Pt$_2$B [P6$_3$/mmc] | r²SCAN | ΔH$_f$ -0.19 eV atom⁻¹
CoAsS [Pca2$_1$] | r²SCAN | ΔH$_f$ -0.47 eV atom⁻¹
Zn$_3$MgS$_4$ [I$\bar{4}$2m] | r²SCAN | ΔH$_f$ -1.14 eV atom⁻¹
CrTl$_3$Na$_3$O$_8$ [R$\bar{3}$m] | r²SCAN | ΔH$_f$ -1.35 eV atom⁻¹
AlInSe$_3$ [P6$_1$] | r²SCAN+rVV10 | ΔH$_f$ -0.85 eV atom⁻¹
Ta$_2$Si$_2$CGe$_3$ [Cmm2] | MS-B86bl (remark: doubtful: it includes the strain energy of another functional's geometry) | ΔH$_f$ 0.34 eV atom⁻¹
Nb$_2$HgSrO$_7$ [Imma] | HSE06 | ΔH$_f$ -2.47 eV atom⁻¹
InYBa$_2$Se$_5$ [Cmc2$_1$] | r²SCAN | ΔH$_f$ -1.92 eV atom⁻¹
Au$_2$Ta [Immm] | BLYP (remark: doubtful: it includes the strain energy of another functional's geometry) | ΔH$_f$ 0.13 eV atom⁻¹
SnSi4C5 [P3m1] | r²SCAN | ΔH$_f$ -0.02 eV atom⁻¹
Ta$_2$LuYO$_8$ [C2] | PBEsol | ΔH$_f$ -3.31 eV atom⁻¹
MoP [I4$_1$md] | r²SCAN | ΔH$_f$ -0.66 eV atom⁻¹